Computed values

compound; system; functional; computed energy band gap [eV]; observed
periclase (MgO); r2SCAN-optimized structure; HISS; 7.80; band gap = 8.0 eV (probably optical gap)